{"formula": "WMoS₃Se", "sg": "Cm, No. 8", "case": "isolated sheet, 2L", "xc": "r²SCAN+D3(BJ)", "cleavage energy [J/m²]": 0.5}
{"formula": "Bi₃SbSe₃Te₃", "sg": "Pm, No. 6", "case": "isolated sheet, 1-layer slab", "xc": "PET-OMAD-S+D3(BJ) (machine-learned potential)", "cleavage energy [J/m²]": 0.7}
{"formula": "WTeSe", "sg": "C2/m, No. 12", "case": "isolated sheet, 1-layer slab", "xc": "rev-vdW-DF2", "cleavage energy [J/m²]": 0.4}
{"formula": "germanium diselenide (GeSe₂)", "sg": "P3̄m1, No. 164", "case": "isolated sheet, 1-layer slab", "xc": "optB86b-vdW", "cleavage energy [J/m²]": 0.4}
{"formula": "HfTe2", "sg": "P-3m1", "case": "sheet, 4 layers", "xc": "PBE+D3(BJ)", "cleavage energy [J/m²]": 0.6}
{"formula": "α-mercury(II) iodide", "case": "isolated sheet, 2L", "xc": "PBE+D3(BJ)", "cleavage energy [J/m²]": 0.2}
{"formula": "PbCdTe₂", "sg": "R3m, No. 160", "case": "isolated sheet, 1-layer slab", "xc": "PBE+D3(BJ)", "cleavage energy [J/m²]": 0.3}
{"formula": "rhombohedral Sb2Te3", "sg": "R-3m", "case": "sheet, 1 layer", "xc": "DFT-LDA", "cleavage energy [J/m²]": 0.4}